Crystal	Symmetry	System	Functional	Calculated energy band gap [eV]	measured
K₃Sc₂V₃O₁₂	C2/c	-	DFT-r2SCAN	3.6	-
ScRhP	P6̄2m	-	DFT-r2SCAN	0.0	-
KSbF₆ (potassium hexafluoroantimonate(V))	R3̄m	-	r2SCAN0	9.1	-
InGaAl₂N₄ (010)	Cm	8.1 Å thick	LAK	1.9	-
TlV₂F₇	P1̄	-	DFT-HSE06	2.1	-
Na₃AlP₂	Ibam	-	DFT-HSE06	2.2	-
RbCa₂RhH₈	P3̄m1	-	DFT-HSE06	3.0	-
MgZnSSe	P3m1	-	revPBE	1.8	-
CdZrF₆ (cadmium hexafluorozirconate)	R3̄	-	r2SCAN+rVV10	6.5	-
BiVO4	Ama2	-	DFT-PBE	2.1	-
RaThTe₄	P2₁	-	r2SCAN+rVV10	0.5	-
LiScS₂	R3̄m	-	DFT-HSE06	2.4	-
MgPSe₃	R3̄	-	DFT-HSE06	3.0	-
FeAl₃O₆	Pc	-	DFT-r2SCAN	2.1	-
SnPbO2	P4/nmm	sheet, 1 layer	HSE06@PBE	3.4	-
Li₂AuF₅	P2₁/c	-	DFT-r2SCAN	2.5	-
BaCaB4O8	C2	-	DFT-HSE06	6.5	-
HfCuGe	I4/mmm	-	DFT-r2SCAN	0.0	-
3C-silicon carbide	-	biaxially strained by +1% in the (110) plane	HSE06@PBE	2.2	unstrained SiC (3C, F-43m): band gap = 2.36 eV (298 K)
ReGa3	Cmmm	-	DFT-PBE	0.0	-
wurtzite HgS	P63mc	-	DFT-HSE06	0.4	HgS (P3121): band gap = 2.1 eV (red form)
Si₃(BO₃)₄	I4̄3d	-	DFT-HSE06	8.1	-
Ca₃N₂ (calcium nitride)	C2/m	-	DFT-HSE06	2.4	Ca3N2 (α, anti-bixbyite, Ia-3): band gap = 1.55 eV
Li₂GeTe₂	P3̄m1	-	DFT-HSE06	2.0	-